[r²SCAN] Eu3Co2H12 (space group No. 164): magnetization M = 1.2 μ_B/atom